Simulation summary

We ran r2SCAN+rVV10 on C$_9$H$_8$BrNO$_2$ in P$\bar{1}$, No. 2 and found that its V$_{zz}$(N) is -2.56 ×10²¹ V/m², its η of the EFG at N is 0.22, its unsigned quadrupole coupling constant (QCC) of N is 1.27 MHz, its highest ν$_{NQR}$(N) is 1.02 MHz, its V$_{zz}$(Br) is 75.1 ×10²¹ V/m² and its η of the EFG at Br is 0.12.
When a boron vacancy (V$_{\mathrm{B}}$) in CaB$_4$S$_7$ in Pmn2$_1$, No. 31 (Wyckoff position 4b at (0.25, 0.17, 0.39)) is calculated with HSE06, the (−/3−) thermodynamic transition level above the valence band edge is 1.85 eV and the (−/3−) thermodynamic transition level below the conduction band edge is 1.92 eV.
When gallium orthoborate (GaBO$_3$) in R$\bar{3}$c, No. 167 (temperature: 300) is calculated with Boltzmann equation in PET-MAD, on a structure that the potential relaxed and DFT didn't, the MLIP-BTE ⟨κ$_{lat}$⟩ at 300 K is 15.39 W/mK, the MLIP-BTE lattice thermal conductivity κ$_L$ in the best-conducting direction at 300 K is 16.27 W/mK, the smallest eigenvalue of κ$_{lat}$ (ML potential, phonon BTE, T = 300 K) is 14.95 W/mK, the κ$_{ph}$ anisotropy ratio (max/min, 300 K, MLFF + BTE) is 1.09, the MLIP-BTE average κ$_{lat}$ at 300 K with no isotope scattering is 15.69 W/mK and the mode-averaged relative phonon linewidth ⟨Γ/ω⟩ (MLFF + BTE, 300 K) is 1.20 %.
When Mg$_2$VO$_4$ in I4$_1$/amd, No. 141 is calculated with r2SCAN+U, the average linear coefficient of thermal expansion (CTE) at 1000 K is 9.6 ×10⁻⁶ K⁻¹ and the average linear coefficient of thermal expansion (CTE) at 1300 K is 9.7 ×10⁻⁶ K⁻¹.
We ran r²SCAN on Mn$_7$Fe in Im$\bar{3}$m, No. 229 and found that its net magnetization is 0.61 Bohr magnetons per atom.
We ran r²SCAN on Ni$_5$Sn$_7$ in I4mm, No. 107 and found that its average Bader volume of Ni is 13.9 Å^3 and its average Bader volume of Sn is 21.1 Å^3.
We ran r²SCAN on a (110) thin film of LaNi$_3$Zn$_2$ (roughly 12 angstroms thick, using the ordered phase's crystallographic axes, outermost nickel atoms replaced by platinum) and found that its work function φ is 3.93 eV.
We ran r²SCAN on Co$_{25}$Al$_4$ in I$\bar{4}$3m, No. 217 and found that its unscreened plasma frequency is 4.12 eV, its rms band velocity at the Fermi level is 2.67 ×10⁵ m/s, its ρ$_0$ × λ is 13.2 ×10⁻¹⁶ Ω m² and its spin polarisation of the current is 85 %.
We ran r²SCAN on ThZnAsN in R$\bar{3}$m, No. 166 and found that its splitting of the top two valence bands is 0.00 eV.
When Ca$_6$AgZn$_2$ in Immm, No. 71 is calculated with r²SCAN, the net magnetization is 0.03 Bohr magnetons per atom.
We ran r2SCAN+U ΔSCF, scaled to measurement on SrAlSiN3 in Cc and found that its estimated energy of the first Ce³⁺ 4f–5d absorption band is 2.86 eV.
We ran r²SCAN on ScRh$_6$Ge$_4$ in P$\bar{6}$m2, No. 187 and found that its lightness in the CIE L*a*b* color space is 77, its redness (a*) is -1, its color parameter b* is 3 and its chroma in the CIE L*a*b* colour space is 3.
We ran r2SCAN+rVV10 on Tl$_3$USb$_3$S$_8$ in R$\bar{3}$m, No. 166 and found that its E_above_hull is 52 meV per atom, its cohesive energy of the solid is 3.71 eV/atom, its density ρ is 6.00 g/cm3 and its ΔH$_f$ (incl. SOC) is -0.607 eV/atom.
When CsAcSe$_2$ in P6$_3$/mmc, No. 194 is calculated with GGA-PBEsol, the incompressibility is 32 GPa.
When a VB(010)/V(100) stack is calculated with r2SCAN+rVV10, the ideal work of separation is 7.25 J m⁻², the d$_{min}$ (film–substrate) is 2.31 Å and the CPD is 0.167 eV.
When Pt8Cu2Ga in C2/m is calculated with r²SCAN, the reflectance (λ = 450 nm) is 63 %, the reflectance (λ = 550 nm) is 69 %, the reflectance (λ = 633 nm) is 70 % and the reflectance (λ = 650 nm) is 71 %.
When AlF3 in Im-3 is calculated with r²SCAN, the conduction-band effective mass is 0.56 mₑ.
When silicon replacing nitrogen (Si$_{\mathrm{N}}$) in Ba$_3$P$_6$O$_6$N$_8$ in P$\bar{3}$, No. 147 (Wyckoff position 6g (0.02, 0.33, 0.4), in equilibrium with the host's decomposition products) is calculated with r2SCAN with HSE06 band edges, the formation energy with the Fermi level at midgap is 6.31 eV.
We ran r²SCAN on GdAg$_8$CuHg$_{14}$Ga$_8$S$_{32}$ in P$\bar{4}$, No. 81 and found that its incompressibility is 61 GPa.
When Tl$_2$WCl$_6$ in Fm$\bar{3}$m, No. 225 is calculated with LDA, the mean density of states in a window of roughly ±0.2 eV centred on E$_F$ is 1.125 states/eV per atom.
When the (14$\bar{5}$0) surface of Bi$_6$TeO$_{12}$ in R$\bar{3}$, No. 148 (outermost layer 2 Bi (out of Bi$_6$TeO$_4$), subsurface 2 O, 2 O, Bi$_4$TeO$_4$ (out of Bi$_6$TeO$_4$) and 2 O, from the bulk band edges) is calculated with r²SCAN, the surface electron affinity χ is 2.30 eV.
We ran r2SCAN+rVV10 on BaYAgTe$_3$ in P2$_1$/m, No. 11 and found that its nearest-neighbour bond length d(Ag–Te) is 2.84 Å, its nearest-neighbour bond length d(Y–Te) is 3.05 Å and its nearest-neighbour bond length d(Ba–Te) is 3.47 Å.
When amorphous Ge17Ag10Se45S28 is calculated with r2SCAN+rVV10 (remark: a learned potential made the glass), the harmonic lattice specific heat C$_V$ at 500 K is 0.359 kJ/(kg K) and the harmonic lattice specific heat C$_V$ at 600 K is 0.362 kJ/(kg K).
We ran N12 on a neutral copper antisite on the ruthenium site (Cu$_{\mathrm{Ru}}$) in RuCuAl$_6$ in P2/m, No. 10 (32-atom simulation cell, with respect to the elemental phases) and found that its formation energy E$_f$ is 1.01 eV.